First-principles data

ZrCo3Al2 (P4/mmm, tetragonal) was studied in r2SCAN, where its ε′(633 nm) equals 2.9 and its absorptive part ε_2 of the complex permittivity for 633 nm light equals 20. Within r2SCAN+rVV10, CsK2Ag3Bi2 (R-3m) is found to have an energy separation between the two highest valence bands of 0.00 eV.